First-principles data

According to HISS, Ra<sub>2</sub>PdO<sub>3</sub> in Immm has a volume of the conventional unit cell (12 atoms) of 222.1 Å³ and a volume per atom of 18.51 Å³.

According to MACE-MPA-0 (machine-learned potential), LaLuTa<sub>2</sub>O<sub>8</sub> in P2 has a cell volume of 159.2 Å³, a number of formula units Z of 1 and a volume per atom of 13.27 Å³.

At the r²SCAN level, CaAcTl<sub>2</sub> in Fm-3m shows a cell volume of 517.4 Å³ and a number of formula units Z of 4.

According to DFT-LDA, Ag<sub>2</sub>NiAl<sub>4</sub> in R-3m has a cell volume V (hexagonal axes, 21 atoms) of 320.4 Å³.

According to r²SCAN, YScAs in I4/mmm has a unit cell volume of 268.8 Å³, a number of formula units Z of 4 and a volume per atom of 22.40 Å³.

According to r2SCAN+rVV10, ScPt<sub>2</sub>Ni in Cmmm has a unit cell volume of 116.7 Å³, a number of formula units Z of 2 and a volume per atom of 14.58 Å³.

At the r²SCAN level, A15 Ta<sub>3</sub>Si in Pm-3n shows a unit-cell volume (Z = 2) of 132.9 Å³.

At the rigid-ion Morse (force field) level, α-quartz GeO<sub>2</sub> in P3<sub>2</sub>21 shows a unit cell volume of 149.6 Å³, a number of atoms in the cell of 9 and a volume per atom of 16.62 Å³.